Computed values

Task: estimate the r²SCAN result for cubic InNbO₃ (space group Pm3̄m, no. 221).
Answer: volume of the conventional unit cell 65.90 Å³, number of formula units Z 1 and volume per atom 13.18 Å³

Task: estimate the r²SCAN+D4 result for tetragonal HfAg₃ (space group P4/nmm, no. 129).
Answer: cell volume V (8 atoms) 146.9 Å³ and volume per atom 18.36 Å³

Q: What does r²SCAN+rVV10 give for KBeH3 (space group P212121)?
A: The cell volume V is 259.6 Å³, the number of formula units Z is 4 and the volume per atom is 12.98 Å³.

Task: estimate the revPBE result for body-centered cubic Mo.
Answer: volume of the conventional unit cell 31.88 Å³ and number of atoms in the cell 2

Q: What does MACE-MPA-0 (machine-learned potential) give for trigonal Cu₃In₂ScO₆ (space group P3̄m1, no. 164)?
A: The cell volume (Z = 1) is 167.3 Å³.

Task: estimate the MACE-MPA-0+D3(BJ) (machine-learned potential) result for orthorhombic Pb₂ZrTiO₆ (space group Amm2, no. 38).
Answer: unit cell volume (20 atoms) 280.0 Å³ and volume per atom 14.00 Å³

Q: What does r²SCAN give for hexagonal SrLa₂Cu₆ (space group P6/mmm, no. 191)?
A: The unit-cell volume is 189.5 Å³ and the number of formula units Z is 1.

Task: estimate the PET-OMat-S (machine-learned potential) result for orthorhombic FeCoSi (space group Pnma, no. 62).
Answer: unit cell volume 130.7 Å³ and number of atoms in the cell 12

Task: estimate the LDA result for rhombohedral BiScO₃ (space group R3̄, no. 148).
Answer: cell volume V (hexagonal axes) 398.7 Å³ and number of atoms in the cell 30

Q: What does PBEsol give for rhombohedral Co₅PdCu₂ (space group R3m, no. 160)?
A: The volume of the conventional unit cell (hexagonal axes) is 270.6 Å³ and the number of atoms in the cell is 24.

Q: What does r²SCAN give for tetragonal KTi₄AsO₂Te₂ (space group P4/mmm, no. 123)?
A: The cell volume V is 196.5 Å³ and the number of formula units Z is 1.

Q: What does PBEsol give for ZrGa2Al3 (space group P-4m2)?
A: The unit cell volume (6 atoms) is 106.5 Å³.

Q: What does r²SCAN give for cubic ordered Si₀.₈₇₅Ge₀.₁₂₅ (space group P4̄3m, no. 215)?
A: The conventional cell volume (8 atoms) is 163.4 Å³.

Task: estimate the r²SCAN result for triclinic Pd₆CuAg₂Zn₃ (space group P1̄, no. 2).
Answer: volume of the unit cell 176.4 Å³, number of formula units Z 1 and volume per atom 14.70 Å³

Q: What does r²SCAN give for orthorhombic TiVC₂ (space group Pmmm, no. 47)?
A: The unit cell volume (Z = 1) is 39.98 Å³ and the volume per atom is 9.995 Å³.

Task: estimate the r²SCAN result for cubic Y₃AlN (space group Pm3̄m, no. 221).
Answer: cell volume 108.5 Å³ and number of atoms in the cell 5